Compound  Symmetry  Method  Result
Ca6Pd3Ag  P21/m, no. 11  r²SCAN  ħω_p 2.26 eV; root-mean-square Fermi velocity 3.16 ×10⁵ m/s; bulk resistivity × electron mean free path 33.2 ×10⁻¹⁶ Ω m²; smallest principal plasma frequency 2.11 eV; Drude plasma energy (maximum over directions) 2.42 eV; product of bulk resistivity and mean free path (ρ0λ) along the optimal axis 30.8 ×10⁻¹⁶ Ω m²
Ca6Sn2ON  Fm-3m, no. 225  r²SCAN  ħω_p 2.93 eV; root-mean-square Fermi velocity 3.95 ×10⁵ m/s; bulk resistivity × electron mean free path 26.4 ×10⁻¹⁶ Ω m²
LaPd6In  P4/mmm, no. 123  r²SCAN  ħω_p 3.07 eV; root-mean-square Fermi velocity 4.03 ×10⁵ m/s; bulk resistivity × electron mean free path 26.0 ×10⁻¹⁶ Ω m²; smallest principal plasma frequency 3.04 eV; Drude plasma energy (maximum over directions) 3.08 eV; product of bulk resistivity and mean free path (ρ0λ) along the optimal axis 25.9 ×10⁻¹⁶ Ω m²
W3MoTe2Se2S4  P3m1, no. 156  r²SCAN+rVV10  ħω_p 0.54 eV; root-mean-square Fermi velocity 1.91 ×10⁵ m/s; bulk resistivity × electron mean free path 354 ×10⁻¹⁶ Ω m²; smallest principal plasma frequency 0.00 eV; Drude plasma energy (maximum over directions) 0.66 eV; product of bulk resistivity and mean free path (ρ0λ) along the optimal axis 236 ×10⁻¹⁶ Ω m²
YAgZn11  C2/m, no. 12  r²SCAN  ħω_p 5.55 eV; root-mean-square Fermi velocity 8.73 ×10⁵ m/s; bulk resistivity × electron mean free path 14.7 ×10⁻¹⁶ Ω m²; smallest principal plasma frequency 5.00 eV; Drude plasma energy (maximum over directions) 6.46 eV; product of bulk resistivity and mean free path (ρ0λ) along the optimal axis 11.6 ×10⁻¹⁶ Ω m²
Ca2Sc2Bi2P  I4/mmm  r²SCAN+rVV10  ħω_p 2.32 eV; root-mean-square Fermi velocity 3.07 ×10⁵ m/s; bulk resistivity × electron mean free path 30.6 ×10⁻¹⁶ Ω m²; smallest principal plasma frequency 0.92 eV; Drude plasma energy (maximum over directions) 2.76 eV; product of bulk resistivity and mean free path (ρ0λ) along the optimal axis 21.7 ×10⁻¹⁶ Ω m²
Ta6WFe5  Cmmm, no. 65  r²SCAN  ħω_p 3.61 eV; root-mean-square Fermi velocity 3.36 ×10⁵ m/s; bulk resistivity × electron mean free path 14.2 ×10⁻¹⁶ Ω m²; smallest principal plasma frequency 3.46 eV; Drude plasma energy (maximum over directions) 3.73 eV; product of bulk resistivity and mean free path (ρ0λ) along the optimal axis 13.6 ×10⁻¹⁶ Ω m²
YCoIrGe2  I-4m2  r²SCAN  ħω_p 3.54 eV; root-mean-square Fermi velocity 4.00 ×10⁵ m/s; bulk resistivity × electron mean free path 18.3 ×10⁻¹⁶ Ω m²; smallest principal plasma frequency 2.98 eV; Drude plasma energy (maximum over directions) 4.46 eV; product of bulk resistivity and mean free path (ρ0λ) along the optimal axis 12.9 ×10⁻¹⁶ Ω m²
Hf6Si2P  P-62m, no. 189  r²SCAN  ħω_p 2.53 eV; root-mean-square Fermi velocity 4.68 ×10⁵ m/s; bulk resistivity × electron mean free path 37.0 ×10⁻¹⁶ Ω m²; smallest principal plasma frequency 1.65 eV; Drude plasma energy (maximum over directions) 3.71 eV; product of bulk resistivity and mean free path (ρ0λ) along the optimal axis 17.5 ×10⁻¹⁶ Ω m²
CoSn8  P-62m, no. 189  r²SCAN  ħω_p 4.94 eV; root-mean-square Fermi velocity 6.50 ×10⁵ m/s; bulk resistivity × electron mean free path 14.1 ×10⁻¹⁶ Ω m²; smallest principal plasma frequency 4.23 eV; Drude plasma energy (maximum over directions) 6.12 eV; product of bulk resistivity and mean free path (ρ0λ) along the optimal axis 8.99 ×10⁻¹⁶ Ω m²
Ni2PtAl  P4/mmm  r²SCAN  ħω_p 4.31 eV; root-mean-square Fermi velocity 4.47 ×10⁵ m/s; bulk resistivity × electron mean free path 13.1 ×10⁻¹⁶ Ω m²; smallest principal plasma frequency 4.05 eV; Drude plasma energy (maximum over directions) 4.43 eV; product of bulk resistivity and mean free path (ρ0λ) along the optimal axis 12.6 ×10⁻¹⁶ Ω m²
HfZrRu2  P4/mmm, no. 123  r²SCAN  ħω_p 4.50 eV; root-mean-square Fermi velocity 8.10 ×10⁵ m/s; bulk resistivity × electron mean free path 20.0 ×10⁻¹⁶ Ω m²; smallest principal plasma frequency 4.47 eV; Drude plasma energy (maximum over directions) 4.57 eV; product of bulk resistivity and mean free path (ρ0λ) along the optimal axis 19.6 ×10⁻¹⁶ Ω m²
Ni3VTe2S2  Cmm2, no. 35  r²SCAN  ħω_p 2.23 eV; root-mean-square Fermi velocity 2.45 ×10⁵ m/s; bulk resistivity × electron mean free path 26.2 ×10⁻¹⁶ Ω m²; smallest principal plasma frequency 1.89 eV; Drude plasma energy (maximum over directions) 2.68 eV; product of bulk resistivity and mean free path (ρ0λ) along the optimal axis 16.9 ×10⁻¹⁶ Ω m²
Ti4W2Si3C3  C2/c  r²SCAN  ħω_p 3.36 eV; root-mean-square Fermi velocity 3.42 ×10⁵ m/s; bulk resistivity × electron mean free path 16.4 ×10⁻¹⁶ Ω m²; smallest principal plasma frequency 2.49 eV; Drude plasma energy (maximum over directions) 3.77 eV; product of bulk resistivity and mean free path (ρ0λ) along the optimal axis 13.5 ×10⁻¹⁶ Ω m²
Na3PaU2S6  C2/m  r²SCAN  ħω_p 1.10 eV; root-mean-square Fermi velocity 1.87 ×10⁵ m/s; bulk resistivity × electron mean free path 78.9 ×10⁻¹⁶ Ω m²; smallest principal plasma frequency 0.12 eV; Drude plasma energy (maximum over directions) 1.35 eV; product of bulk resistivity and mean free path (ρ0λ) along the optimal axis 51.7 ×10⁻¹⁶ Ω m²
TaIrZn  Cmcm, no. 63  r²SCAN  ħω_p 4.25 eV; root-mean-square Fermi velocity 5.08 ×10⁵ m/s; bulk resistivity × electron mean free path 14.8 ×10⁻¹⁶ Ω m²; smallest principal plasma frequency 3.96 eV; Drude plasma energy (maximum over directions) 4.40 eV; product of bulk resistivity and mean free path (ρ0λ) along the optimal axis 12.9 ×10⁻¹⁶ Ω m²
Ti7Co6  R-3m  r²SCAN  ħω_p 1.71 eV; root-mean-square Fermi velocity 1.40 ×10⁵ m/s; bulk resistivity × electron mean free path 25.2 ×10⁻¹⁶ Ω m²; smallest principal plasma frequency 1.47 eV; Drude plasma energy (maximum over directions) 1.83 eV; product of bulk resistivity and mean free path (ρ0λ) along the optimal axis 21.5 ×10⁻¹⁶ Ω m²
Ca3Pd7Sb4  C2/m, no. 12  r²SCAN  ħω_p 3.00 eV; root-mean-square Fermi velocity 4.24 ×10⁵ m/s; bulk resistivity × electron mean free path 26.5 ×10⁻¹⁶ Ω m²; smallest principal plasma frequency 1.95 eV; Drude plasma energy (maximum over directions) 3.92 eV; product of bulk resistivity and mean free path (ρ0λ) along the optimal axis 15.3 ×10⁻¹⁶ Ω m²
Sc2In  P-62m  r²SCAN  ħω_p 2.88 eV; root-mean-square Fermi velocity 3.31 ×10⁵ m/s; bulk resistivity × electron mean free path 22.1 ×10⁻¹⁶ Ω m²; smallest principal plasma frequency 1.45 eV; Drude plasma energy (maximum over directions) 4.54 eV; product of bulk resistivity and mean free path (ρ0λ) along the optimal axis 9.66 ×10⁻¹⁶ Ω m²
Ba2Pd4InGe  P-3m1, no. 164  r²SCAN  ħω_p 4.75 eV; root-mean-square Fermi velocity 6.43 ×10⁵ m/s; bulk resistivity × electron mean free path 15.4 ×10⁻¹⁶ Ω m²; smallest principal plasma frequency 1.02 eV; Drude plasma energy (maximum over directions) 5.77 eV; product of bulk resistivity and mean free path (ρ0λ) along the optimal axis 10.5 ×10⁻¹⁶ Ω m²
Sr3Al4Sn2  P-62m, no. 189  r²SCAN  ħω_p 3.50 eV; root-mean-square Fermi velocity 5.85 ×10⁵ m/s; bulk resistivity × electron mean free path 25.7 ×10⁻¹⁶ Ω m²; smallest principal plasma frequency 3.05 eV; Drude plasma energy (maximum over directions) 4.25 eV; product of bulk resistivity and mean free path (ρ0λ) along the optimal axis 17.9 ×10⁻¹⁶ Ω m²
Ag3ZnGa12  P4/mmm, no. 123  r²SCAN  ħω_p 9.16 eV; root-mean-square Fermi velocity 12.4 ×10⁵ m/s; bulk resistivity × electron mean free path 7.61 ×10⁻¹⁶ Ω m²; smallest principal plasma frequency 8.70 eV; Drude plasma energy (maximum over directions) 9.38 eV; product of bulk resistivity and mean free path (ρ0λ) along the optimal axis 7.23 ×10⁻¹⁶ Ω m²
Td-niobium iridium tetratelluride  -  r²SCAN+rVV10  ħω_p 1.07 eV; root-mean-square Fermi velocity 2.74 ×10⁵ m/s; bulk resistivity × electron mean free path 129 ×10⁻¹⁶ Ω m²; smallest principal plasma frequency 0.60 eV; Drude plasma energy (maximum over directions) 1.54 eV; product of bulk resistivity and mean free path (ρ0λ) along the optimal axis 63.9 ×10⁻¹⁶ Ω m²
La8Co3Ni2  C2/m, no. 12  r²SCAN  ħω_p 2.23 eV; root-mean-square Fermi velocity 2.59 ×10⁵ m/s; bulk resistivity × electron mean free path 27.9 ×10⁻¹⁶ Ω m²; smallest principal plasma frequency 2.08 eV; Drude plasma energy (maximum over directions) 2.35 eV; product of bulk resistivity and mean free path (ρ0λ) along the optimal axis 24.7 ×10⁻¹⁶ Ω m²
AuSn2As  R-3m, no. 166  r²SCAN  ħω_p 7.19 eV; root-mean-square Fermi velocity 12.7 ×10⁵ m/s; bulk resistivity × electron mean free path 12.6 ×10⁻¹⁶ Ω m²; smallest principal plasma frequency 7.08 eV; Drude plasma energy (maximum over directions) 7.40 eV; product of bulk resistivity and mean free path (ρ0λ) along the optimal axis 12.1 ×10⁻¹⁶ Ω m²
Y6C4Te  Cmcm, no. 63  r²SCAN  ħω_p 1.47 eV; root-mean-square Fermi velocity 2.70 ×10⁵ m/s; bulk resistivity × electron mean free path 66.2 ×10⁻¹⁶ Ω m²; smallest principal plasma frequency 0.85 eV; Drude plasma energy (maximum over directions) 2.07 eV; product of bulk resistivity and mean free path (ρ0λ) along the optimal axis 36.7 ×10⁻¹⁶ Ω m²
V2FePt3  Cmmm  r²SCAN  ħω_p 3.49 eV; root-mean-square Fermi velocity 3.35 ×10⁵ m/s; bulk resistivity × electron mean free path 14.7 ×10⁻¹⁶ Ω m²; smallest principal plasma frequency 2.20 eV; Drude plasma energy (maximum over directions) 4.38 eV; product of bulk resistivity and mean free path (ρ0λ) along the optimal axis 9.31 ×10⁻¹⁶ Ω m²
CoRhIr6  P4/mmm, no. 123  r²SCAN  ħω_p 5.48 eV; root-mean-square Fermi velocity 4.48 ×10⁵ m/s; bulk resistivity × electron mean free path 8.36 ×10⁻¹⁶ Ω m²; smallest principal plasma frequency 5.32 eV; Drude plasma energy (maximum over directions) 5.55 eV; product of bulk resistivity and mean free path (ρ0λ) along the optimal axis 8.15 ×10⁻¹⁶ Ω m²
IrZn4  I4/m  r²SCAN  ħω_p 5.14 eV; root-mean-square Fermi velocity 6.71 ×10⁵ m/s; bulk resistivity × electron mean free path 12.9 ×10⁻¹⁶ Ω m²; smallest principal plasma frequency 4.86 eV; Drude plasma energy (maximum over directions) 5.66 eV; product of bulk resistivity and mean free path (ρ0λ) along the optimal axis 11.7 ×10⁻¹⁶ Ω m²
HfZr2Ni3PdAs4  Pm, no. 6  r²SCAN  ħω_p 1.07 eV; root-mean-square Fermi velocity 2.42 ×10⁵ m/s; bulk resistivity × electron mean free path 114 ×10⁻¹⁶ Ω m²; smallest principal plasma frequency 0.90 eV; Drude plasma energy (maximum over directions) 1.18 eV; product of bulk resistivity and mean free path (ρ0λ) along the optimal axis 94.4 ×10⁻¹⁶ Ω m²
La5Sc4Ag4  I4/m, no. 87  r²SCAN  ħω_p 1.69 eV; root-mean-square Fermi velocity 1.99 ×10⁵ m/s; bulk resistivity × electron mean free path 37.3 ×10⁻¹⁶ Ω m²; smallest principal plasma frequency 1.64 eV; Drude plasma energy (maximum over directions) 1.71 eV; product of bulk resistivity and mean free path (ρ0λ) along the optimal axis 36.8 ×10⁻¹⁶ Ω m²
Ba2AuTe2F2  P-4m2, no. 115  r²SCAN+rVV10  ħω_p 2.33 eV; root-mean-square Fermi velocity 3.63 ×10⁵ m/s; bulk resistivity × electron mean free path 33.8 ×10⁻¹⁶ Ω m²; smallest principal plasma frequency 0.42 eV; Drude plasma energy (maximum over directions) 2.84 eV; product of bulk resistivity and mean free path (ρ0λ) along the optimal axis 22.8 ×10⁻¹⁶ Ω m²